DFT results

Na2CaNiF6 (space group P21/c) by r2SCAN+U shifted to the HSE06 gap => long-wavelength refractive index 1.43, ε_inf 2.04, real refractive index (589 nm) 1.44, long-wavelength birefringence 0.003, optical anisotropy Δn (589 nm) 0.003, constringence 86
rhombohedral barium tantalum sulfide (Ba3Ta2S8) (space group R-3m) by r2SCAN+rVV10 shifted to the HSE06 gap => long-wavelength refractive index 2.37, ε_inf 5.62, real refractive index (589 nm) 2.53, long-wavelength birefringence 0.007, optical anisotropy Δn (589 nm) 0.025, constringence 11
AcRuTlH6 (space group P3m1) by r2SCAN shifted to the HSE06 gap => long-wavelength refractive index 2.89, ε_inf 8.34, real refractive index (589 nm) 3.26, long-wavelength birefringence 0.157, optical anisotropy Δn (589 nm) 0.087, absorption threshold for vertical transitions at α = 1 μm⁻¹ 2.59 eV
hexagonal tungsten oxide (WO3) (space group P63cm) by r2SCAN shifted to the HSE06 gap => long-wavelength refractive index 2.16, ε_inf 4.65, real refractive index (589 nm) 2.24, long-wavelength birefringence 0.034, optical anisotropy Δn (589 nm) 0.042, constringence 18 [measured: WO3 (P21/c): refractive index = 2.5 (single crystal, 298 K, mean of principal indices, modified Chaulnes method), electronic permittivity = 5 (300 K), size of the birefringence = 0.42 (single crystal, 298 K, maximum birefringence, modified Chaulnes method)]
monoclinic radium telluride (RaTe2) (space group C2/c) by r2SCAN+rVV10 shifted to the HSE06 gap => long-wavelength refractive index 3.18, ε_inf 10.1, long-wavelength birefringence 1.889, optical anisotropy Δn (589 nm) 0.509, absorption threshold for vertical transitions at α = 1 μm⁻¹ 1.29 eV
triclinic MoBrCl3 (space group P-1) by r2SCAN+U+rVV10 shifted to the HSE06 gap => long-wavelength refractive index 2.29, ε_inf 5.23, real refractive index (589 nm) 2.87, long-wavelength birefringence 0.444, optical anisotropy Δn (589 nm) 1.326, absorption threshold for vertical transitions at α = 1 μm⁻¹ 1.45 eV
triclinic C18H34N4O10U (space group P-1) by r2SCAN+rVV10 shifted to the HSE06 gap => long-wavelength refractive index 1.63, ε_inf 2.66, real refractive index (589 nm) 1.66, long-wavelength birefringence 0.089, optical anisotropy Δn (589 nm) 0.113, constringence 32
rhombohedral potassium lanthanum bismuth sulfide (K4La3BiS8) (space group R-3m) by r2SCAN+rVV10 shifted to the HSE06 gap => long-wavelength refractive index 2.27, ε_inf 5.14, real refractive index (589 nm) 2.40, long-wavelength birefringence 0.150, optical anisotropy Δn (589 nm) 0.191, constringence 13
gamma-CsPbI3 (space group Pnma) by r2SCAN+rVV10 shifted to the HSE06 gap => long-wavelength refractive index 2.26, ε_inf 5.09, real refractive index (589 nm) 2.51, long-wavelength birefringence 0.066, optical anisotropy Δn (589 nm) 0.118, absorption threshold for vertical transitions at α = 1 μm⁻¹ 2.40 eV [measured: CsPbI3 (phase not stated): refractive index = 2.46 (at 435 nm)]
Ba3MnS5 (space group I4/mcm) by r2SCAN+rVV10 shifted to the HSE06 gap => long-wavelength refractive index 2.76, ε_inf 7.63, real refractive index (589 nm) 2.36, long-wavelength birefringence 0.248, optical anisotropy Δn (589 nm) 0.035, absorption threshold for vertical transitions at α = 1 μm⁻¹ 1.04 eV
monoclinic lead lutetium fluoride (PbLuF5) (space group C2/c) by r2SCAN shifted to the HSE06 gap => long-wavelength refractive index 1.72, ε_inf 2.96, real refractive index (589 nm) 1.74, long-wavelength birefringence 0.016, optical anisotropy Δn (589 nm) 0.016, constringence 54
hexagonal BaLa4Si3O13 (space group P63) by r2SCAN shifted to the HSE06 gap => long-wavelength refractive index 1.82, ε_inf 3.31, real refractive index (589 nm) 1.84, long-wavelength birefringence 0.020, optical anisotropy Δn (589 nm) 0.022, constringence 55
orthorhombic sodium magnesium chromium fluoride (Na2MgCrF7) (space group Imma) by r2SCAN+U shifted to the HSE06 gap => long-wavelength refractive index 1.41, ε_inf 2.00, real refractive index (589 nm) 1.42, long-wavelength birefringence 0.009, optical anisotropy Δn (589 nm) 0.010, constringence 80
monoclinic lithium chromium selenide (LiCr5Se8) (space group Cm) by r2SCAN shifted to the HSE06 gap => long-wavelength refractive index 3.24, ε_inf 10.5, real refractive index (589 nm) 3.37, long-wavelength birefringence 0.182, optical anisotropy Δn (589 nm) 0.469, absorption threshold for vertical transitions at α = 1 μm⁻¹ 1.21 eV
tetragonal ordered CuIn0.5Al0.5Se2 (space group I-42m) by r2SCAN shifted to the HSE06 gap => long-wavelength refractive index 2.74, ε_inf 7.49, real refractive index (589 nm) 2.94, long-wavelength birefringence 0.056, optical anisotropy Δn (589 nm) 0.052, absorption threshold for vertical transitions at α = 1 μm⁻¹ 1.21 eV
Rb2NdPuO6 (space group Fm-3m) by r2SCAN shifted to the HSE06 gap (remark: 4f levels left out) => long-wavelength refractive index 2.13, ε_inf 4.55, real refractive index (589 nm) 2.26, constringence 10, absorption threshold for vertical transitions at α = 1 μm⁻¹ 3.25 eV, theoretical optical absorption onset relative to E_g 0.02 eV
trigonal rubidium gadolinium dysprosium oxide (Rb2GdDyO4) (space group P-3m1) by r2SCAN shifted to the HSE06 gap => long-wavelength refractive index 1.85, ε_inf 3.41, real refractive index (589 nm) 1.88, long-wavelength birefringence 0.065, optical anisotropy Δn (589 nm) 0.069, constringence 41
tetragonal Ba8As5Br (space group I-4) by r2SCAN+rVV10 shifted to the HSE06 gap => long-wavelength refractive index 2.84, ε_inf 8.04, real refractive index (589 nm) 3.71, long-wavelength birefringence 0.076, optical anisotropy Δn (589 nm) 0.008, absorption threshold for vertical transitions at α = 1 μm⁻¹ 1.71 eV
orthorhombic CaGdCuSe2S (space group Cmcm) by r2SCAN shifted to the HSE06 gap => long-wavelength refractive index 2.62, ε_inf 6.86, real refractive index (589 nm) 2.86, long-wavelength birefringence 0.056, optical anisotropy Δn (589 nm) 0.061, absorption threshold for vertical transitions at α = 1 μm⁻¹ 2.40 eV
triclinic C12H15Cl2CoN4O (space group P-1) by r2SCAN+rVV10 shifted to the HSE06 gap => long-wavelength refractive index 1.82, ε_inf 3.31, real refractive index (589 nm) 1.87, long-wavelength birefringence 0.164, optical anisotropy Δn (589 nm) 0.186, constringence 20
monoclinic lithium manganese tungsten oxide (Li4MnW3O12) (space group P2) by r2SCAN+U shifted to the HSE06 gap => long-wavelength refractive index 2.09, ε_inf 4.36, real refractive index (589 nm) 2.16, long-wavelength birefringence 0.107, optical anisotropy Δn (589 nm) 0.104, constringence 18
rhombohedral CdGa4Sb4S (space group R3m) by r2SCAN+rVV10 shifted to the HSE06 gap => long-wavelength refractive index 3.43, ε_inf 11.8, real refractive index (589 nm) 4.26, long-wavelength birefringence 0.110, optical anisotropy Δn (589 nm) 0.390, absorption threshold for vertical transitions at α = 1 μm⁻¹ 0.95 eV
C7H5LaO7S (space group P-1) by r2SCAN+rVV10 shifted to the HSE06 gap => long-wavelength refractive index 1.80, ε_inf 3.24, real refractive index (589 nm) 1.85, long-wavelength birefringence 0.324, optical anisotropy Δn (589 nm) 0.374, constringence 23
cubic cesium manganese tin bromide (Cs2MnSnBr6) (space group Fm-3m) by r2SCAN+U+rVV10 shifted to the HSE06 gap => long-wavelength refractive index 2.04, ε_inf 4.16, real refractive index (589 nm) 2.16, constringence 9.9, absorption threshold for vertical transitions at α = 1 μm⁻¹ 3.02 eV, theoretical optical absorption onset relative to E_g 0.30 eV
triclinic rubidium molybdenum oxide (Rb2Mo2O7) (space group P-1) by r2SCAN shifted to the HSE06 gap => long-wavelength refractive index 1.89, ε_inf 3.56, real refractive index (589 nm) 1.93, long-wavelength birefringence 0.095, optical anisotropy Δn (589 nm) 0.110, constringence 28
NaGdRe4O16·4H2O (space group P-4n2) by r2SCAN shifted to the HSE06 gap => long-wavelength refractive index 1.81, ε_inf 3.29, real refractive index (589 nm) 1.85, long-wavelength birefringence 0.021, optical anisotropy Δn (589 nm) 0.022, constringence 32
monoclinic Hg2PBrCl (space group C2/m) by r2SCAN+rVV10 shifted to the HSE06 gap => long-wavelength refractive index 2.57, ε_inf 6.59, real refractive index (589 nm) 2.78, long-wavelength birefringence 0.090, optical anisotropy Δn (589 nm) 0.131, absorption threshold for vertical transitions at α = 1 μm⁻¹ 2.94 eV
monoclinic C13H8AuN3S2 (space group C2) by r2SCAN+rVV10 shifted to the HSE06 gap => long-wavelength refractive index 2.00, ε_inf 3.98, real refractive index (589 nm) 2.09, long-wavelength birefringence 0.314, optical anisotropy Δn (589 nm) 0.364, constringence 13
hexagonal silver scandium oxide (AgScO2) (space group P63/mmc) by r2SCAN shifted to the HSE06 gap => long-wavelength refractive index 2.19, ε_inf 4.81, real refractive index (589 nm) 2.28, long-wavelength birefringence 0.091, optical anisotropy Δn (589 nm) 0.115, constringence 20
NaPr2(SO4)2F3 (space group C2/c) by r2SCAN shifted to the HSE06 gap => long-wavelength refractive index 1.66, ε_inf 2.74, real refractive index (589 nm) 1.67, long-wavelength birefringence 0.026, optical anisotropy Δn (589 nm) 0.027, constringence 76
Na3Bi2CrSe6 (space group C2/m) by r2SCAN+rVV10 shifted to the HSE06 gap => long-wavelength refractive index 3.04, ε_inf 9.21, real refractive index (589 nm) 3.51, long-wavelength birefringence 0.358, optical anisotropy Δn (589 nm) 0.594, absorption threshold for vertical transitions at α = 1 μm⁻¹ 1.67 eV
monoclinic C13H12N4O4 (space group P21) by r2SCAN+rVV10 shifted to the HSE06 gap => long-wavelength refractive index 1.88, ε_inf 3.55, real refractive index (589 nm) 2.01, long-wavelength birefringence 0.454, optical anisotropy Δn (589 nm) 0.602, constringence 7.0